{"compound": "YOs₂Si₂", "space_group": "I4/mmm, #139", "system": "(100) surface plane, 6.2 Å film", "method": "HSE06", "average DOS within approximately ±0.2 eV of the Fermi level [states/eV per atom]": 0.471}
{"compound": "Fe₂PtAu", "space_group": "P4/mmm, #123", "method": "r2SCAN", "ρλ figure of merit along the worst transport axis [×10⁻¹⁶ Ω m²]": 13.5, "transport spin polarization [%]": 49}
{"compound": "TiNi₁₄Si", "space_group": "P4/mmm, #123", "method": "r2SCAN", "N_3d(E_F) of Ti in states/(eV·Ti atom)": 0.41, "N_3d(E_F) of Ni in states/(eV·Ni atom)": 1.27, "N_3p(E_F) of Si in states/(eV·Si atom)": 0.31}
{"compound": "Si-Y-Ca-O-N glass (cation ratio Si:Y:Ca = 55:36:9, N/(N+O) = 0.53)", "method": "r²SCAN+rVV10", "remark": "a learned potential made the glass", "300 K min. thermal conductivity (Cahill-Pohl) [W/(m·K)]": 1.2, "Cahill–Pohl κ_min in the high-temperature limit [W/(m·K)]": 1.4, "longitudinal elastic wave speed [km s⁻¹]": 6.68, "transverse sound velocity v_t [km s⁻¹]": 3.62}